Simulation summary

We ran rMS-RPBEl on Cu$_{3}$AsSe$_{4}$ [P$\bar{4}$3m] (external pressure of 0.5 GPa) and found that its average DOS within approximately ±0.2 eV of the Fermi level is 0.389 states/eV per atom.

When SnFe$_{5}$ [P$\bar{3}$m1] is calculated with LDA, the average DOS within approximately ±0.2 eV of the Fermi level is 0.834 states/eV per atom, the DOS spin polarization near E$_{F}$ is -21.18 % and the maximum local spin moment is 2.374 μ_B.